First-principles data

LaFeO4 (space group I41/amd), double counting: following, kelvin: 600
functional: PBEsol+DMFT at 600 K, paramagnetic
gap of the paramagnet by DMFT: 0.5 eV
paramagnet's largest lasting local moment along one axis by DMFT: 2.7 μB
largest instantaneous local moment along one axis by DMFT: 3.01 μB

Mg4CoO5 (space group I4/m), double counting: following, kelvin: 600
functional: PBEsol+DMFT at 600 K, paramagnetic
gap of the paramagnet by DMFT: 5.0 eV
paramagnet's largest lasting local moment along one axis by DMFT: 2.9 μB
largest instantaneous local moment along one axis by DMFT: 2.90 μB

Mn2GeO4 (space group Fd-3m, cubic), double counting: following, kelvin: 600
functional: PBEsol+DMFT at 600 K, paramagnetic
gap of the paramagnet by DMFT: 3.0 eV
paramagnet's largest lasting local moment along one axis by DMFT: 4.8 μB
largest instantaneous local moment along one axis by DMFT: 4.85 μB

Ca2MnO3 (space group C2/m, monoclinic), double counting: following, kelvin: 600
functional: PBEsol+DMFT at 600 K, paramagnetic
gap of the paramagnet by DMFT: 4.8 eV
paramagnet's largest lasting local moment along one axis by DMFT: 4.9 μB
largest instantaneous local moment along one axis by DMFT: 4.88 μB

Mg2CrO4 (space group Fd-3m, cubic), double counting: following, kelvin: 600
functional: PBEsol+DMFT at 600 K, paramagnetic
gap of the paramagnet by DMFT: 1.6 eV
paramagnet's largest lasting local moment along one axis by DMFT: 1.9 μB
largest instantaneous local moment along one axis by DMFT: 2.24 μB

RaMnO2 (space group Cmcm, orthorhombic), double counting: following, kelvin: 600
functional: PBEsol+DMFT at 600 K, paramagnetic
gap of the paramagnet by DMFT: 0.0 eV
paramagnet's largest lasting local moment along one axis by DMFT: 2.9 μB
largest instantaneous local moment along one axis by DMFT: 3.10 μB

Mg2CoO3 (space group Immm, orthorhombic), double counting: following, kelvin: 600
functional: PBEsol+DMFT at 600 K, paramagnetic
gap of the paramagnet by DMFT: 4.8 eV
paramagnet's largest lasting local moment along one axis by DMFT: 2.9 μB
largest instantaneous local moment along one axis by DMFT: 2.90 μB

Li2CrO3 (space group Ama2, orthorhombic), double counting: following, kelvin: 600
functional: PBEsol+DMFT at 600 K, paramagnetic
gap of the paramagnet by DMFT: 1.1 eV
paramagnet's largest lasting local moment along one axis by DMFT: 2.0 μB
largest instantaneous local moment along one axis by DMFT: 2.31 μB

MnIn2GaO6 (space group P-6m2), double counting: following, kelvin: 600
functional: PBEsol+DMFT at 600 K, paramagnetic
gap of the paramagnet by DMFT: 0.9 eV
largest instantaneous local moment along one axis by DMFT: 3.92 μB

ThV2O6 (space group C2/m, monoclinic), double counting: following, kelvin: 600
functional: PBEsol+DMFT at 600 K, paramagnetic
gap of the paramagnet by DMFT: 0.0 eV
paramagnet's largest lasting local moment along one axis by DMFT: 1.0 μB
largest instantaneous local moment along one axis by DMFT: 1.55 μB

CrCl (space group I-4m2), double counting: following, kelvin: 600
functional: PBEsol+DMFT at 600 K, paramagnetic
gap of the paramagnet by DMFT: 1.6 eV
paramagnet's largest lasting local moment along one axis by DMFT: 4.8 μB
largest instantaneous local moment along one axis by DMFT: 4.84 μB

LiMnTiBr6 (space group P312, trigonal), double counting: following, kelvin: 600
functional: PBEsol+DMFT at 600 K, paramagnetic
gap of the paramagnet by DMFT: 0.8 eV
paramagnet's largest lasting local moment along one axis by DMFT: 4.9 μB
largest instantaneous local moment along one axis by DMFT: 4.87 μB

Cs2MnBrCl4 (space group P4/mmm, tetragonal), double counting: following, kelvin: 600
functional: PBEsol+DMFT at 600 K, paramagnetic
gap of the paramagnet by DMFT: 0.2 eV
paramagnet's largest lasting local moment along one axis by DMFT: 4.1 μB
largest instantaneous local moment along one axis by DMFT: 4.14 μB

MnInO3 (space group Cc, monoclinic), double counting: following, kelvin: 600
functional: PBEsol+DMFT at 600 K, paramagnetic
gap of the paramagnet by DMFT: 1.3 eV
paramagnet's largest lasting local moment along one axis by DMFT: 3.9 μB
largest instantaneous local moment along one axis by DMFT: 4.00 μB

Li2CrI4 (space group C2/m, monoclinic), double counting: following, kelvin: 600
functional: PBEsol+DMFT at 600 K, paramagnetic
gap of the paramagnet by DMFT: 0.9 eV
paramagnet's largest lasting local moment along one axis by DMFT: 4.1 μB
largest instantaneous local moment along one axis by DMFT: 4.13 μB

Cr2Si2O7 (space group C2/m), double counting: following, kelvin: 600
functional: PBEsol+DMFT at 600 K, paramagnetic
gap of the paramagnet by DMFT: 2.8 eV
paramagnet's largest lasting local moment along one axis by DMFT: 3.0 μB
largest instantaneous local moment along one axis by DMFT: 3.08 μB